Calculated properties

formula & symmetry & functional & remark & result \\
\hline
monoclinic Ag1 F8 Sn1 & P2/c & r2SCAN & - & largest atomic magnetic moment 0.39 μ_B; magnetization 0.00 T; E(lowest non-FM order) − E(FM) -2.9 meV per magnetic atom \\
tetragonal Ca2 Gd1 Na1 S4 & I4/mmm & r2SCAN & - & largest atomic magnetic moment 6.96 μ_B; magnetization 0.00 T; E(lowest non-FM order) − E(FM) -3 meV per magnetic atom \\
rhombohedral C1 Cl1 Gd2 & R-3m & r2SCAN & the magnetic order is undecided & largest atomic magnetic moment 7.02 μ_B; magnetization 2.10 T; absolute spin polarisation at the Fermi level 15 %; E(lowest non-FM order) − E(FM) 2 meV per magnetic atom \\
BaFeON & I212121 & r²SCAN+rVV10 & - & largest atomic magnetic moment 3.24 μ_B; magnetization 0.00 T; E(lowest non-FM order) − E(FM) -578 meV per magnetic atom \\
tetragonal Li1 O2 V1 & I41/amd & r²SCAN+U & - & largest atomic magnetic moment 1.47 μ_B; magnetization 0.00 T; E(lowest non-FM order) − E(FM) -42 meV per magnetic atom \\
Gd2MoO6 & Ccce & r2SCAN & - & largest atomic magnetic moment 6.85 μ_B; magnetization 0.00 T; E(lowest non-FM order) − E(FM) -4 meV per magnetic atom \\
cubic Al1 Co2 Si1 & Fm-3m & r2SCAN & - & largest atomic magnetic moment 0.74 μ_B; magnetization 0.33 T; absolute spin polarisation at the Fermi level 56 %; E(lowest non-FM order) − E(FM) 59 meV per magnetic atom \\
monoclinic As1 Cr1 Si1 & C2/m & r2SCAN & the magnetic order is undecided & largest atomic magnetic moment 0.66 μ_B; magnetization 0.14 T; absolute spin polarisation at the Fermi level 24 %; E(lowest non-FM order) − E(FM) 2 meV per magnetic atom \\
hexagonal Au2 Gd1 Lu1 Si2 & P-6m2 & r2SCAN & - & largest atomic magnetic moment 7.08 μ_B; magnetization 0.00 T; absolute spin polarisation at the Fermi level 0.0 %; E(lowest non-FM order) − E(FM) -6 meV per magnetic atom \\
cubic Cd1 Cr2 Te4 & Fd-3m & PBE & - & largest atomic magnetic moment 3.02 μ_B; magnetization 0.35 T; absolute spin polarisation at the Fermi level 65 %; E(lowest non-FM order) − E(FM) 22 meV per magnetic atom \\
Cs3GdI6 & R-3m & PBE & - & largest atomic magnetic moment 6.92 μ_B; magnetization 0.11 T; E(lowest non-FM order) − E(FM) 0.0 meV per magnetic atom \\
monoclinic Fe3 Ir1 O6 & Pc & r2SCAN & - & largest atomic magnetic moment 3.71 μ_B; magnetization 0.00 T; E(lowest non-FM order) − E(FM) -256 meV per magnetic atom \\
CaSm3Be & Pm-3m & r2SCAN & 4f moments left out & largest atomic magnetic moment 0.12 μ_B; magnetization 0.08 T; absolute spin polarisation at the Fermi level 8 %; E(lowest non-FM order) − E(FM) 24 meV per magnetic atom \\
orthorhombic Be1 Ni1 Ti4 & Cmmm & r²SCAN+rVV10 & - & largest atomic magnetic moment 0.52 μ_B; magnetization 0.00 T; absolute spin polarisation at the Fermi level 0.0 %; E(lowest non-FM order) − E(FM) -24 meV per magnetic atom \\
Rb3MgPd2F9 & P4/mmm & r2SCAN & - & largest atomic magnetic moment 1.23 μ_B; magnetization 0.00 T; E(lowest non-FM order) − E(FM) -353 meV per magnetic atom \\
orthorhombic Al1 Cr1 Mg1 O4 & Imma & r²SCAN+U & - & largest atomic magnetic moment 2.44 μ_B; magnetization 0.00 T; E(lowest non-FM order) − E(FM) -16 meV per magnetic atom \\
Cu3MgO4 & P-1 & r2SCAN & - & largest atomic magnetic moment 0.65 μ_B; magnetization 0.00 T \\
KCoN & P63/mmc & r2SCAN & - & largest atomic magnetic moment 1.89 μ_B; magnetization 0.00 T; E(lowest non-FM order) − E(FM) -365.3 meV per magnetic atom \\
monoclinic Fe1 Mn1 O6 Sm2 & P21/c & r2SCAN & 4f moments left out & largest atomic magnetic moment 3.81 μ_B; magnetization 0.00 T; E(lowest non-FM order) − E(FM) -104 meV per magnetic atom \\
monoclinic Ba1 Li3 Mg1 & C2 & r2SCAN & - & largest atomic magnetic moment 0.12 μ_B; magnetization 0.04 T; absolute spin polarisation at the Fermi level 7 % \\
TmFe2Si2 & I4/mmm & PBE & 4f moments left out & largest atomic magnetic moment 0.46 μ_B; magnetization 0.00 T; absolute spin polarisation at the Fermi level 0.0 %; E(lowest non-FM order) − E(FM) -2 meV per magnetic atom \\
tetragonal As1 La1 Yb1 & I4/mmm & r²SCAN+rVV10 & - & largest atomic magnetic moment 0.07 μ_B; magnetization 0.00 T; absolute spin polarisation at the Fermi level 0.0 %; E(lowest non-FM order) − E(FM) -10 meV per magnetic atom \\
cubic F6 Ga1 Gd1 & Fm-3m & r2SCAN & - & largest atomic magnetic moment 6.84 μ_B; magnetization 0.59 T; E(lowest non-FM order) − E(FM) 0.0 meV per magnetic atom \\
trigonal Al3 Co2 Na1 O9 & P-3 & r2SCAN & the magnetic order is undecided & largest atomic magnetic moment 0.69 μ_B; magnetization 0.17 T; absolute spin polarisation at the Fermi level 100 % \\
TiCl3 & Pm-3m & rev-vdW-DF2 & the magnetic order is undecided & largest atomic magnetic moment 0.78 μ_B; magnetization 0.11 T; absolute spin polarisation at the Fermi level 85 %; E(lowest non-FM order) − E(FM) 0.0 meV per magnetic atom \\
Ba2Gd3H13 & P1 & PBE & - & largest atomic magnetic moment 6.80 μ_B; magnetization 0.36 T; E(lowest non-FM order) − E(FM) -1 meV per magnetic atom \\
orthorhombic Mn2 Ni2 Zn1 & Imm2 & r2SCAN & - & largest atomic magnetic moment 3.80 μ_B; magnetization 1.69 T; absolute spin polarisation at the Fermi level 21 %; E(lowest non-FM order) − E(FM) 10 meV per magnetic atom \\
pyrite-type RhO2 & - & r2SCAN & - & largest atomic magnetic moment 0.34 μ_B; magnetization 0.33 T; absolute spin polarisation at the Fermi level 30 %; E(lowest non-FM order) − E(FM) 16 meV per magnetic atom \\
monoclinic Li2 Ni1 O4 Rh1 & P2/m & r2SCAN & - & largest atomic magnetic moment 1.24 μ_B; magnetization 0.16 T; absolute spin polarisation at the Fermi level 98 %; E(lowest non-FM order) − E(FM) 11 meV per magnetic atom \\
tetragonal Ba1 Mn1 Te2 & P4/nmm & r²SCAN+rVV10 & - & largest atomic magnetic moment 4.14 μ_B; magnetization 0.00 T; E(lowest non-FM order) − E(FM) -109 meV per magnetic atom \\
K3Al2As3 & F-43m & r²SCAN+rVV10 & - & largest atomic magnetic moment 0.14 μ_B; magnetization 0.04 T; absolute spin polarisation at the Fermi level 100 %; E(lowest non-FM order) − E(FM) 37 meV per magnetic atom \\
tetragonal Mn1 O6 Sr2 Tc1 & I4/m & r²SCAN+U & - & largest atomic magnetic moment 3.26 μ_B; magnetization 0.20 T; absolute spin polarisation at the Fermi level 90 %; E(lowest non-FM order) − E(FM) 29.9 meV per magnetic atom \\